We ran DFT (r2SCAN) on CsCa(CO₃)F (No. 189) (calculated at 300 K) and found that its third-order force as a percentage of the second-order force for classical thermal displacements is 14.
We ran r2SCAN+rVV10 on Na4CdP2 (R-3m) (at 300 K) and found that its third-order force as a percentage of the second-order force for classical thermal displacements is 24, its four-phonon scattering as a percentage of all scattering of heat-carrying phonons is 9 and its off-diagonal contribution to lattice thermal conductivity in percent is 8.
When LiMnPO₄ (No. 63) (calculated at 600 K) is calculated with r2SCAN+U, the third-order force as a percentage of the second-order force for classical thermal displacements is 21, the four-phonon scattering as a percentage of all scattering of heat-carrying phonons is 17 and the off-diagonal contribution to lattice thermal conductivity in percent is 20.
When Ba₃Te₂Se (No. 164) (calculated at 600 K) is calculated with r2SCAN+rVV10, the third-order force as a percentage of the second-order force for classical thermal displacements is 29, the four-phonon scattering as a percentage of all scattering of heat-carrying phonons is 23 and the off-diagonal contribution to lattice thermal conductivity in percent is 6.
When zinc scandium gallium oxide (ZnScGaO₄) (No. 160) (calculated at 300 K) is calculated with DFT (r2SCAN), the third-order force as a percentage of the second-order force for classical thermal displacements is 16, the four-phonon scattering as a percentage of all scattering of heat-carrying phonons is 7 and the off-diagonal contribution to lattice thermal conductivity in percent is 2.
When BaSn3O4 (P-62c) (at 600 K) is calculated with DFT (r2SCAN), the third-order force as a percentage of the second-order force for classical thermal displacements is 26, the four-phonon scattering as a percentage of all scattering of heat-carrying phonons is 14 and the off-diagonal contribution to lattice thermal conductivity in percent is 15.
When Mg₂FeSbO₆ (No. 146) (calculated at 600 K) is calculated with r2SCAN+U, the third-order force as a percentage of the second-order force for classical thermal displacements is 20, the four-phonon scattering as a percentage of all scattering of heat-carrying phonons is 7 and the off-diagonal contribution to lattice thermal conductivity in percent is 10.
When La3(BO3)S3 (P-1) (at 300 K) is calculated with DFT (r2SCAN), the third-order force as a percentage of the second-order force for classical thermal displacements is 14, the four-phonon scattering as a percentage of all scattering of heat-carrying phonons is 10 and the off-diagonal contribution to lattice thermal conductivity in percent is 9.
When Zr(SeO₃)₂ (No. 14) (calculated at 300 K) is calculated with DFT (r2SCAN), the third-order force as a percentage of the second-order force for classical thermal displacements is 15.
We ran r2SCAN+U on CdV₂(P₂O₇)₂ (No. 2) (calculated at 300 K) and found that its third-order force as a percentage of the second-order force for classical thermal displacements is 13, its four-phonon scattering as a percentage of all scattering of heat-carrying phonons is 16 and its off-diagonal contribution to lattice thermal conductivity in percent is 23.
When cesium barium bromide (CsBa₂Br₅) (No. 14) (calculated at 300 K) is calculated with r2SCAN+rVV10, the third-order force as a percentage of the second-order force for classical thermal displacements is 25, the four-phonon scattering as a percentage of all scattering of heat-carrying phonons is 13 and the off-diagonal contribution to lattice thermal conductivity in percent is 39.
We ran DFT (r2SCAN) on cubic perovskite RbMgF₃ (calculated at 600 K) and found that its third-order force as a percentage of the second-order force for classical thermal displacements is 25, its four-phonon scattering as a percentage of all scattering of heat-carrying phonons is 18 and its off-diagonal contribution to lattice thermal conductivity in percent is 14.
When Y6CrSi2S14 (P1) (at 600 K) is calculated with DFT (r2SCAN), the third-order force as a percentage of the second-order force for classical thermal displacements is 23, the four-phonon scattering as a percentage of all scattering of heat-carrying phonons is 10 and the off-diagonal contribution to lattice thermal conductivity in percent is 36.
When strontium calcium phosphide (Sr₂CaP₄) (No. 43) (calculated at 300 K) is calculated with r2SCAN+rVV10, the third-order force as a percentage of the second-order force for classical thermal displacements is 20, the four-phonon scattering as a percentage of all scattering of heat-carrying phonons is 10 and the off-diagonal contribution to lattice thermal conductivity in percent is 8.
When monazite-type SrSeO₄ (calculated at 300 K) is calculated with DFT (r2SCAN), the third-order force as a percentage of the second-order force for classical thermal displacements is 16, the four-phonon scattering as a percentage of all scattering of heat-carrying phonons is 21 and the off-diagonal contribution to lattice thermal conductivity in percent is 24.
We ran DFT (r2SCAN) on Li2CoGeS4 (Pc) (at 600 K) and found that its third-order force as a percentage of the second-order force for classical thermal displacements is 29, its four-phonon scattering as a percentage of all scattering of heat-carrying phonons is 18 and its off-diagonal contribution to lattice thermal conductivity in percent is 5.
When BaS3 (P21212) (at 300 K) is calculated with r2SCAN+rVV10, the third-order force as a percentage of the second-order force for classical thermal displacements is 24, the four-phonon scattering as a percentage of all scattering of heat-carrying phonons is 13 and the off-diagonal contribution to lattice thermal conductivity in percent is 17.
When strontium gallium oxide (SrGa₄O₇) (No. 31) (calculated at 300 K) is calculated with DFT (r2SCAN), the third-order force as a percentage of the second-order force for classical thermal displacements is 17, the four-phonon scattering as a percentage of all scattering of heat-carrying phonons is 16 and the off-diagonal contribution to lattice thermal conductivity in percent is 34.
We ran DFT (r2SCAN) on B-V₂O₅ (No. 15) (calculated at 300 K) and found that its third-order force as a percentage of the second-order force for classical thermal displacements is 14, its four-phonon scattering as a percentage of all scattering of heat-carrying phonons is 5 and its off-diagonal contribution to lattice thermal conductivity in percent is 10.
When holmium sulfide (Ho₂S₃) (No. 62) (calculated at 600 K) is calculated with DFT (r2SCAN), the third-order force as a percentage of the second-order force for classical thermal displacements is 21, the four-phonon scattering as a percentage of all scattering of heat-carrying phonons is 10 and the off-diagonal contribution to lattice thermal conductivity in percent is 15.
When kermesite (Sb₂OS₂) (calculated at 300 K) is calculated with r2SCAN+rVV10, the third-order force as a percentage of the second-order force for classical thermal displacements is 16, the four-phonon scattering as a percentage of all scattering of heat-carrying phonons is 12 and the off-diagonal contribution to lattice thermal conductivity in percent is 11.
We ran r2SCAN+rVV10 on rubidium dysprosium sulfide (RbDyS₂) (No. 166) (calculated at 300 K) and found that its third-order force as a percentage of the second-order force for classical thermal displacements is 20, its four-phonon scattering as a percentage of all scattering of heat-carrying phonons is 11 and its off-diagonal contribution to lattice thermal conductivity in percent is 2.
When Sc2O2S (P63/mmc) (at 300 K) is calculated with DFT (r2SCAN), the third-order force as a percentage of the second-order force for classical thermal displacements is 14, the four-phonon scattering as a percentage of all scattering of heat-carrying phonons is 5 and the off-diagonal contribution to lattice thermal conductivity in percent is 2.
When hafnium nickel palladium arsenide (Hf₃NiPd₃As₄) (No. 6) (calculated at 300 K) is calculated with DFT (r2SCAN), the third-order force as a percentage of the second-order force for classical thermal displacements is 18, the four-phonon scattering as a percentage of all scattering of heat-carrying phonons is 5 and the off-diagonal contribution to lattice thermal conductivity in percent is 5.